Calculated properties

formula; space group; method; result
BeCN2; Pna21; r²SCAN+rVV10; "unit cell volume (16 atoms) 97.92 Å³; volume per atom 6.120 Å³"
MgZn3O4; R3m, #160; rigid-ion Morse (force field); "unit cell volume (hexagonal axes) 282.4 Å³; number of atoms in the cell 24; volume per atom 11.77 Å³"